First-principles data

r2SCAN gives BaNb2O6 (space group C2221) a position of the strongest infrared absorption band of 606 1/cm, an integrated IR intensity (strongest peak) of 2309 km/mol, a sum of IR intensities of 15429 km/mol and a wavenumber of the highest-lying longitudinal polar phonon of 902 1/cm.